1. ordered Hf0.5Zr0.5Se2 (C2/m): r²SCAN+D3(BJ) unit-cell volume (12 atoms) 303.6 Å³, volume per atom 25.30 Å³
2. ZnAcSbO5 (C2/c): r2SCAN meta-GGA unit-cell volume (Z = 4) 444.8 Å³
3. In3BN4 (Pm): DFT (PBE) unit-cell volume 106.4 Å³, number of formula units Z 1
4. Co6TiGe6 (P6/mmm): DFT (PBEsol) unit-cell volume 162.1 Å³, number of atoms in the cell 13, volume per atom 12.47 Å³
5. Ti4CdCu3O12 (Im-3): HSEsol unit-cell volume 391.2 Å³, number of atoms in the cell 40, volume per atom 9.780 Å³
6. L10 iron platinum (P4/mmm): WC unit-cell volume (2 atoms) 27.14 Å³
7. GdMnRuGa2 (I-4m2): DFT (PBEsol) unit-cell volume (10 atoms) 170.8 Å³
8. V2Rb2Br5Cl (Amm2): DFT (PBEsol) (remark: not the ground state) unit-cell volume (20 atoms) 576.5 Å³, volume per atom 28.83 Å³
9. NaSb (P2_1/c): DFT (PBE) unit-cell volume (16 atoms) 487.5 Å³
10. InGa5N6 (P-3m1): PET-OMAD-S (machine-learned potential) unit-cell volume (Z = 1) 119.3 Å³, volume per atom 9.942 Å³
11. NbTaTi2HfC5 (Imm2): r2SCAN meta-GGA unit-cell volume 221.0 Å³, number of atoms in the cell 20, volume per atom 11.05 Å³
12. ZnGeAs2 (R3m): CHGNet 0.3.0 (machine-learned potential) unit-cell volume (hexagonal axes) 285.6 Å³, number of atoms in the cell 12, volume per atom 23.80 Å³